Calculated properties

NbInO4 (No. 13)
functional: derived from DFT (r²SCAN)
band gap of the r2SCAN starting point for G0W0: 3.77 eV